Computed values

[r2SCAN] KSrPtO3 (potassium strontium platinum oxide) (#12): energy above hull = 60 meV/atom, cohesive energy = 4.53 eV/atom, states at Fermi level = 0.45 per eV per atom, unenhanced Sommerfeld coefficient = 6.30 mJ/(mol K²), density = 6.36 g/cm³, formation energy with spin-orbit coupling = -1.734 eV/atom
[r2SCAN+rVV10] YSn2Te4 (Cmcm): energy above hull = 86 meV/atom, cohesive energy = 3.72 eV/atom, states at Fermi level = 0.41 per eV per atom, unenhanced Sommerfeld coefficient = 6.86 mJ/(mol K²), density = 6.21 g/cm³, formation energy with spin-orbit coupling = -0.675 eV/atom
[r2SCAN+rVV10] SrLa2Te3 (Immm): energy above hull = 33 meV/atom, cohesive energy = 4.86 eV/atom, states at Fermi level = 0.51 per eV per atom, unenhanced Sommerfeld coefficient = 7.14 mJ/(mol K²), density = 6.00 g/cm³, formation energy with spin-orbit coupling = -1.868 eV/atom
[r2SCAN] Y-Au-Sn compound Y2Au3Sn2 (#166): energy above hull = 65 meV/atom, cohesive energy = 4.36 eV/atom, states at Fermi level = 0.34 per eV per atom, unenhanced Sommerfeld coefficient = 5.60 mJ/(mol K²), density = 10.65 g/cm³, formation energy with spin-orbit coupling = -0.789 eV/atom
[r2SCAN] Ag2F3 (silver fluoride) (#99): energy above hull = 107 meV/atom, cohesive energy = 2.83 eV/atom, states at Fermi level = 0.24 per eV per atom, unenhanced Sommerfeld coefficient = 2.85 mJ/(mol K²), density = 5.58 g/cm³
[r2SCAN] Rh-Zn-Sn compound Rh2ZnSn2 (#127): energy above hull = 112 meV/atom, cohesive energy = 4.13 eV/atom, states at Fermi level = 0.26 per eV per atom, unenhanced Sommerfeld coefficient = 3.10 mJ/(mol K²), density = 9.70 g/cm³, formation energy with spin-orbit coupling = -0.348 eV/atom
[r2SCAN] Co-Pt-In compound CoPt12In3 (#123): energy above hull = 8 meV/atom, cohesive energy = 5.36 eV/atom, states at Fermi level = 0.79 per eV per atom, unenhanced Sommerfeld coefficient = 29.8 mJ/(mol K²), density = 18.08 g/cm³, formation energy with spin-orbit coupling = -0.319 eV/atom
[r2SCAN] PdIn (Cmcm): energy above hull = 52 meV/atom, cohesive energy = 3.77 eV/atom, states at Fermi level = 0.33 per eV per atom, unenhanced Sommerfeld coefficient = 1.54 mJ/(mol K²), density = 10.25 g/cm³
[r2SCAN] NiRuP4 (nickel ruthenium phosphide) (#10): energy above hull = 65 meV/atom, cohesive energy = 4.58 eV/atom, states at Fermi level = 0.31 per eV per atom, unenhanced Sommerfeld coefficient = 4.38 mJ/(mol K²), density = 5.49 g/cm³
[r2SCAN] La-Cu compound La3Cu11 (#71): energy above hull = 22 meV/atom, cohesive energy = 4.03 eV/atom, states at Fermi level = 0.39 per eV per atom, unenhanced Sommerfeld coefficient = 12.7 mJ/(mol K²), density = 7.86 g/cm³
[r2SCAN] Ru2BaGe2B (#123): energy above hull = 58 meV/atom, cohesive energy = 5.21 eV/atom, states at Fermi level = 0.27 per eV per atom, unenhanced Sommerfeld coefficient = 3.78 mJ/(mol K²), density = 7.41 g/cm³
[r2SCAN] Rh5Y2B2Sb (#127): energy above hull = 11 meV/atom, cohesive energy = 5.88 eV/atom, states at Fermi level = 0.28 per eV per atom, unenhanced Sommerfeld coefficient = 6.5 mJ/(mol K²), density = 9.35 g/cm³, formation energy with spin-orbit coupling = -0.836 eV/atom
[r2SCAN] Sc-Co-Zn compound ScCo6Zn6 (#71): energy above hull = 5 meV/atom, cohesive energy = 3.30 eV/atom, states at Fermi level = 0.33 per eV per atom, unenhanced Sommerfeld coefficient = 10.3 mJ/(mol K²), density = 7.68 g/cm³
[r2SCAN] Ag3SiS4 (#31): energy above hull = 32 meV/atom, cohesive energy = 3.49 eV/atom, states at Fermi level = 0.69 per eV per atom, unenhanced Sommerfeld coefficient = 13.04 mJ/(mol K²), density = 4.62 g/cm³
[r2SCAN] ordered Mg1.5Zn3.5Pd (#166): energy above hull = 81 meV/atom, cohesive energy = 2.26 eV/atom, states at Fermi level = 0.33 per eV per atom, unenhanced Sommerfeld coefficient = 4.62 mJ/(mol K²), density = 6.42 g/cm³
[r2SCAN] Ca-Ag compound CaAg3 (#59): energy above hull = 43 meV/atom, cohesive energy = 2.86 eV/atom, states at Fermi level = 0.34 per eV per atom, unenhanced Sommerfeld coefficient = 3.24 mJ/(mol K²), density = 7.31 g/cm³
[r2SCAN] Zr2Ir3Ga (P63/mmc): energy above hull = 46 meV/atom, cohesive energy = 6.79 eV/atom, states at Fermi level = 0.67 per eV per atom, unenhanced Sommerfeld coefficient = 9.48 mJ/(mol K²), density = 13.82 g/cm³, formation energy with spin-orbit coupling = -0.860 eV/atom
[r2SCAN] Ba-Mg-Au-Zn compound BaMg2AuZn (#107): energy above hull = 39 meV/atom, cohesive energy = 2.47 eV/atom, states at Fermi level = 0.69 per eV per atom, unenhanced Sommerfeld coefficient = 8.15 mJ/(mol K²), density = 5.84 g/cm³, formation energy with spin-orbit coupling = -0.408 eV/atom
[r2SCAN] Sc-Nb compound ScNb5 (#65): energy above hull = 107 meV/atom, cohesive energy = 5.92 eV/atom, states at Fermi level = 1.45 per eV per atom, unenhanced Sommerfeld coefficient = 20.46 mJ/(mol K²), density = 7.53 g/cm³
[r2SCAN] Cs2TlZn3F12 (cesium thallium zinc fluoride) (#166): energy above hull = 0.0 meV/atom, cohesive energy = 3.51 eV/atom, states at Fermi level = 0.21 per eV per atom, unenhanced Sommerfeld coefficient = 8.8 mJ/(mol K²), density = 5.05 g/cm³, formation energy with spin-orbit coupling = -2.477 eV/atom
[r2SCAN] Ti-Co-Al compound TiCo4Al3 (#139): energy above hull = 14 meV/atom, cohesive energy = 4.85 eV/atom, states at Fermi level = 0.25 per eV per atom, unenhanced Sommerfeld coefficient = 4.80 mJ/(mol K²), density = 6.39 g/cm³
[r2SCAN] La2Ni9Sb (lanthanum nickel antimonide) (#65): energy above hull = 70 meV/atom, cohesive energy = 4.66 eV/atom, states at Fermi level = 0.65 per eV per atom, unenhanced Sommerfeld coefficient = 18.2 mJ/(mol K²), density = 8.65 g/cm³, formation energy with spin-orbit coupling = -0.304 eV/atom
[r2SCAN+rVV10] RaCaAs2 (P-6m2): energy above hull = 11 meV/atom, cohesive energy = 3.72 eV/atom, states at Fermi level = 0.016 per eV per atom, unenhanced Sommerfeld coefficient = 0.16 mJ/(mol K²), density = 5.29 g/cm³, formation energy with spin-orbit coupling = -1.216 eV/atom
[r2SCAN] Cu-Au-Ga compound Cu2AuGa2 (#12): energy above hull = 98 meV/atom, cohesive energy = 3.44 eV/atom, states at Fermi level = 0.29 per eV per atom, unenhanced Sommerfeld coefficient = 3.40 mJ/(mol K²), density = 10.21 g/cm³, formation energy with spin-orbit coupling = -0.068 eV/atom